First-principles data

[r2SCAN-L] BaRuRhP2 (space group I-4m2, tetragonal): cell volume V (10 atoms) = 200.3 Å³, volume per atom = 20.03 Å³
[r²SCAN] VCu5AgBe3 (space group P4mm, tetragonal): cell volume V = 111.9 Å³, number of atoms in the cell = 10
[HSEsol] CoPtCu5 (space group R3m): cell volume V (hexagonal axes) = 255.5 Å³, number of formula units Z = 3
[GGA-PBE] Rh3Cu3Sn2 (space group R-3m, rhombohedral): cell volume V (hexagonal axes) = 367.1 Å³, number of formula units Z = 3
[LDA] LaRu2Si2 (space group I4/mmm, tetragonal): cell volume V = 170.5 Å³, number of formula units Z = 2
[rev-vdW-DF2] GeCdSeTe (space group P-6m2, hexagonal): cell volume V (8 atoms) = 253.4 Å³
[GGA-PBE] In2GaAlO6 (space group R3): cell volume V (hexagonal axes) = 342.4 Å³, number of formula units Z = 3
[PET-MAD-S 1.6 (machine-learned potential)] GeSi3 (space group R3m, rhombohedral): cell volume V (hexagonal axes) = 249.0 Å³, number of atoms in the cell = 12, volume per atom = 20.75 Å³
[GGA-PBEsol] SrLaTeSe (space group R3m): cell volume V (hexagonal axes, Z = 3) = 371.6 Å³
[MACE-MPA-0 (machine-learned potential)] Ni2GeSi (space group P2_1/c, monoclinic): cell volume V (16 atoms) = 206.2 Å³
[SevenNet-l3i5 (machine-learned potential)] Ti2CoN (space group Cmcm, orthorhombic): cell volume V (Z = 4) = 181.5 Å³, volume per atom = 11.34 Å³
[LDA] 2H-ZnSe: cell volume V (4 atoms) = 89.00 Å³, volume per atom = 22.25 Å³
[HSE] MgCdS2 (space group P3m1, trigonal): cell volume V = 96.32 Å³, number of formula units Z = 1, volume per atom = 24.08 Å³
[PET-MAD-S 1.6 (machine-learned potential)] ZnGa2S2TeSe (space group P1, triclinic): cell volume V (Z = 1) = 169.5 Å³
[r²SCAN] Ba2CrF6 (space group Cmce): cell volume V = 562.3 Å³, number of atoms in the cell = 36
[LDA] CsGaS2-mC16: cell volume V = 456.4 Å³, number of atoms in the cell = 16
[HSE] Ti4RhPd (space group P4/mmm): cell volume V = 92.90 Å³, number of atoms in the cell = 6
[GGA-PBEsol] CdZnGe2As4 (space group I-4, tetragonal): cell volume V = 379.9 Å³, number of formula units Z = 2
[HSE] Cu3In2GaSe6 (space group C2, monoclinic): cell volume V = 1149 Å³, number of formula units Z = 4, volume per atom = 23.94 Å³
[PET-MAD-S 1.6 (machine-learned potential)] chalcopyrite CuGaTe2: cell volume V = 438.6 Å³, number of formula units Z = 4
[optB88-vdW] ZrWS4 (space group P2/m, monoclinic): cell volume V (Z = 1) = 120.9 Å³, volume per atom = 20.15 Å³
[r²SCAN] Th2O(PO4)2 (space group C2/m): cell volume V = 429.3 Å³, number of atoms in the cell = 26
[GGA-PBEsol] Si2Te3 (space group P1, triclinic): cell volume V (10 atoms) = 260.2 Å³, volume per atom = 26.02 Å³
[r2SCAN+rVV10] MgMnCl6 (space group R3): cell volume V (hexagonal axes, 24 atoms) = 545.8 Å³, volume per atom = 22.74 Å³
[r²SCAN] MoSi2O7 (space group C2): cell volume V = 312.0 Å³, number of atoms in the cell = 20
[r2SCAN+rVV10] ZnSn2Sb2 (space group P3m1, trigonal): cell volume V (Z = 1) = 145.6 Å³
[GGA-PBEsol] Hg2SeS (space group P-4m2): cell volume V = 108.9 Å³, number of formula units Z = 1
[GGA-PBEsol] Sr2Rh3Zn (space group R-3m): cell volume V (hexagonal axes, Z = 3) = 334.1 Å³
[BEEF-vdW] α-VIr: cell volume V (8 atoms) = 111.1 Å³, volume per atom = 13.89 Å³
[r²SCAN] Mg8AlSi7As16 (space group P-4, tetragonal): cell volume V (32 atoms) = 754.2 Å³
[r²SCAN] MgRhAu2 (space group I4/mmm, tetragonal): cell volume V = 130.3 Å³, number of formula units Z = 2
[r²SCAN] Ir2Si (space group P-62m, hexagonal): cell volume V = 125.8 Å³, number of formula units Z = 3